Simulation summary

- tetragonal LiSr2Pt4Si3 (P-4m2, #115): r2SCAN density of states at the Fermi level 0.50 per eV per atom
- Sr4CaZn (P4/mmm), -3.6% biaxial strain in the (001) plane: r2SCAN electronic DOS in a window of about ±0.2 eV centered on the Fermi energy 1.132 states/eV per atom, total energy per atom referenced to zero strain 11.03 meV atom⁻¹, mean in-plane stress σ_∥ (positive = tensile) -1.178 GPa
- cubic MgScPtCu (F-43m, #216), Ni at the Pt position (Ni_Pt), site fraction 1/8: r2SCAN energy of substitution 1.92 eV
- monoclinic NbP2 (C2/m, #12): r2SCAN spectral reflectance R(λ) at 450 nm 46 %, spectral reflectance R(λ) at 550 nm 47 %, spectral reflectance R(λ) at 633 nm 48 %, spectral reflectance R(λ) at 650 nm 47 %
- BiMg2O2(PO4) (Pnma), Al on Mg's site, site 4c at 0.4 0.25 0.19, in the growth that favours it most: r2SCAN with HSE06 band edges (remark: further charges may be stable) defect formation enthalpy with the Fermi energy at midgap 0.66 eV
- Ag4PbMg13In2Te20 (I-4), (112) surface: r2SCAN+rVV10 E_surf 0.51 J m⁻²
- monoclinic SrPbO2 (P2_1/m, #11): r2SCAN+rVV10 in-plane electron effective mass 0.72 mₑ, electron effective mass m_n* (density of states) 1.1 mₑ, CB effective density of states at 300 K 3e+19 per cm³, energy distance from the lowest conduction band to the next 0.89 eV, effective hole mass 2.2 mₑ, hole effective mass parallel to the layers 1.9 mₑ
- monoclinic K2Li2UTe4 (C2/m, #12): r2SCAN+rVV10 electron effective mass m_n* (density of states) 6.9 mₑ, CB effective density of states at 300 K 4.6e+20 per cm³, energy of the next same-spin conduction band above the lowest conduction band 0.02 eV, effective hole mass 3.1 mₑ, valence band DOS mass 5.8 mₑ, valence-band effective DOS at 300 K 3.5e+20 per cm³
- hexagonal La3PdAg2In3 (P-62m, #189): r2SCAN magnitude of C_Q(In) 117 MHz, highest NQR transition frequency for In 19.1 MHz
- cubic AlHf4S8 (F-43m, #216): r2SCAN free-carrier plasma frequency 2.30 eV, root-mean-square Fermi velocity 3.88 ×10⁵ m/s, electrical resistivity times electron MFP 38.2 ×10⁻¹⁶ Ω m²
- orthorhombic HfNbSi (Ima2, #46), with the lattice vectors of HfWSi: OFR2 calculated energy band gap 0.00 eV
- Zr9S2(001) [I4_1/amd]/CdZnTe2(001) [P-4m2] [zincblende (100)]: r2SCAN+rVV10 shortest nearest-neighbor distance across the interface 2.67 Å, interface dipole potential -0.69 eV
- CrSi3 (P-1): r2SCAN theoretical density 4.08 g/cm3, energy relative to the most stable decomposition products 101 meV atom⁻¹, energy of cohesion 4.47 eV/atom, N(E_F) 0.15 per eV per atom
- tetragonal ZrCo2Si2 (I4/mmm, #139): PBEsol out-of-plane (c-axis) ρλ product 8.309 10⁻¹⁶ Ω m²
- cubic NbRh2Al (Fm-3m, #225): r2SCAN (remark: doubtful) lowest zone-centre optic mode frequency (negative when imaginary) -43.56 1/cm
- hexagonal Li3Sb (P63/mmc): r2SCAN conduction-band effective mass parallel to the ab plane 0.34 mₑ, electron effective mass m_e* along the c direction 0.24 mₑ
- Ca2Ir5B4 (Fmmm): r2SCAN average volume per atom 13.8 A^3/atom
- ZrMn6GaSn5 (P-6m2), neutral Sn vacancy (site 1 of 4), 39-atom cell: r2SCAN+rVV10 (remark: doubtful) total spin magnetic moment of the cell 61.97 μ_B
- tetragonal MoFeCo6 (P4/mmm, #123): r2SCAN average Bader volume per Mo atom 12.9 Å³, average Bader volume per Fe atom 10.3 Å³, average Bader volume per Co atom 11.1 Å³
- CrRh5Zn4 (P4/mmm): r2SCAN + SOC MAE per unit volume 0.34 MJ/m³, magnetocrystalline anisotropy energy 0.29 meV per magnetic atom
- CsGdP4O12 (P21/c): r2SCAN electron effective mass m_n* (density of states) 43 mₑ, CB effective density of states at 300 K 7.1e+21 per cm³, energy of the next same-spin conduction band above the lowest conduction band 0.00 eV, energy offset to the CBM of the other spin channel 1.08 eV, effective hole mass 27 mₑ, valence band DOS mass 13 mₑ
- cubic YScCoRu (F-43m, #216): r2SCAN Θ_CW -389 K
- a-Sb35Se65: r2SCAN+rVV10 (remark: a learned potential made the glass) density (d) 5.133 g/cm3, formation energy E_f -0.145 eV/atom
- rhombohedral InVF6 (R-3, #148): r2SCAN+U ΔE_hull 1 meV atom⁻¹, theoretical density 4.28 g/cm3
- NaLi2GdBi2 (P-3m1): r2SCAN electron effective mass m_n* (density of states) 1.1 mₑ, CB effective density of states at 300 K 3e+19 per cm³, energy of the next same-spin conduction band above the lowest conduction band 0.00 eV, effective hole mass 0.29 mₑ, valence band DOS mass 0.61 mₑ, valence-band effective DOS at 300 K 1.2e+19 per cm³
- Ag2GaAl (C2/c): r2SCAN density of states at the Fermi level 0.26 per eV per atom
- alpha-BiFeO3: r2SCAN formation energy per atom -1.48 eV/atom
- tetragonal MgTiIn2 (P4/mmm, #123): r2SCAN average frequency weighted by the Mg partial VDOS 222 1/cm, average frequency weighted by the Ti partial VDOS 174 1/cm, average frequency weighted by the In partial VDOS 111 1/cm
- hexagonal YCuIn (P-62m, #189): r2SCAN directionally averaged linear thermal expansion coefficient α_L at 100 K 10.6 10⁻⁶/K, directionally averaged linear thermal expansion coefficient α_L at 200 K 13.3 10⁻⁶/K, directionally averaged linear thermal expansion coefficient α_L at 400 K 14.3 10⁻⁶/K, directionally averaged linear thermal expansion coefficient α_L at 500 K 14.5 10⁻⁶/K
- monoclinic RbHS (P2_1/m, #11): PBEsol (remark: doubtful: two programs disagree under PBEsol) lowest zone-centre optic mode frequency (negative when imaginary) 29.87 1/cm
- monoclinic C13H9CdNO4 (C2/c, #15): r2SCAN+rVV10 m_e* 13.00 mₑ
- tetragonal TaBO4 (I4_1/amd, #141), gap: G0W0: MPB, on r2SCAN with the gap of G0W0 from r2SCAN short-wavelength limit of anomalous group-velocity dispersion in a waveguide 494 nm